Cu2ZnGeTeS3 [P1], temperature: 900, bands: hse06, carriers: electrons, doping: 19; strained cells' stresses (r2SCAN+rVV10); P-wave modulus (AMSET input): 121 GPa
sulvanite-type Cu3VTe4 [P-43m], temperature: 300, bands: hse06, carriers: electrons, doping: 19; strained cells' stresses (r2SCAN+rVV10); P-wave modulus (AMSET input): 67 GPa
ZnInAsSe [R3m]; strained cells' stresses (r2SCAN+rVV10); P-wave modulus (AMSET input): 98 GPa
Ag2In2SiSe6 [Cc]; strained cells' stresses (r2SCAN+rVV10); P-wave modulus (AMSET input): 59 GPa
Co3RhSn3Ge3Te6 [R-3], temperature: 300, bands: hse06, carriers: electrons, doping: 19; strained cells' stresses (r2SCAN); P-wave modulus (AMSET input): 160 GPa
sulvanite-type Cu3TaTe4, temperature: 900, bands: hse06, carriers: electrons, doping: 19; strained cells' stresses (r2SCAN); P-wave modulus (AMSET input): 65 GPa
In4AsP3 [Amm2]; strained cells' stresses (r2SCAN+rVV10); P-wave modulus (AMSET input): 111 GPa
Zn5Se4S [I-4], temperature: 900, bands: hse06, carriers: holes, doping: 19; strained cells' stresses (r2SCAN); P-wave modulus (AMSET input): 109 GPa
Cu2CdP8 [P2_1/c], temperature: 300, bands: hse06, carriers: holes, doping: 19; strained cells' stresses (r2SCAN+rVV10); P-wave modulus (AMSET input): 138 GPa
GeSiS4 [I-4]; strained cells' stresses (r2SCAN); P-wave modulus (AMSET input): 52 GPa
Sn4AsP3 [R-3], temperature: 600, bands: hse06, carriers: holes, doping: 19; strained cells' stresses (r2SCAN+rVV10); P-wave modulus (AMSET input): 40 GPa
Mg4TeSe2S [P-4m2]; strained cells' stresses (r2SCAN); P-wave modulus (AMSET input): 71 GPa
CuAu3Ga2Al2Te8 [P-4], temperature: 900, bands: hse06, carriers: holes, doping: 19; strained cells' stresses (r2SCAN); P-wave modulus (AMSET input): 84 GPa
Sn2P2Se6 [P2_1/c], temperature: 600, bands: hse06, carriers: electrons, doping: 19; strained cells' stresses (r2SCAN+rVV10); P-wave modulus (AMSET input): 45 GPa